First-principles data

## Nb4In3 in I4/mmm, tetragonal
r²SCAN results
unit cell volume: 278.4 Å³
number of atoms in the cell: 14

## TaRh6Au2 in Immm, orthorhombic
SOGGA results
conventional cell volume (18 atoms): 259.6 Å³
volume per atom: 14.42 Å³

## Ga2AlP3 in P3m1, trigonal
CHGNet 0.3.0 (machine-learned potential) results
cell volume V: 125.2 Å³
number of formula units Z: 1

## Li2AlBSe4 in I-4
OFR2 results
unit cell volume: 323.3 Å³
number of atoms in the cell: 16

## Rb2MnAs2 in Ibam, orthorhombic
r²SCAN results
cell volume (20 atoms): 662.2 Å³

## CoAsO4 in C2/m, monoclinic
r2SCAN+D3(BJ) results
volume of the unit cell (12 atoms): 123.5 Å³

## EuZrF6 in Cmme, orthorhombic
PBE+U results
unit cell volume (Z = 4): 460.2 Å³

## YCo9Ge4 in I4/mcm, tetragonal
r²SCAN results
unit cell volume (56 atoms): 725.2 Å³
volume per atom: 12.95 Å³

## RuCo4Al5 in P4/mmm, tetragonal
SOGGA results
unit cell volume: 116.3 Å³
number of atoms in the cell: 10

## Pt
PW91 results
unit cell volume: 62.36 Å³
number of atoms in the cell: 4

## YCuPb in P63/mmc
r²SCAN results
volume of the conventional unit cell: 135.7 Å³
number of atoms in the cell: 6

## Mg3ZnGe4O12 in C2, monoclinic
GGA-PBEsol results
cell volume V: 438.9 Å³
number of formula units Z: 2
volume per atom: 10.97 Å³